{"formula": "Sc2Zn3Ge", "sg": "R-3m", "xc": "DFT-r2SCAN", "resistivity times mean free path, ρλ (along c) [10⁻¹⁶ Ω m²]": 15.68}